Calculated properties

When In4PAs3 (space group C2/m) is calculated with BEEF-vdW, the unit cell volume is 379.8 Å³ and the number of formula units Z is 2.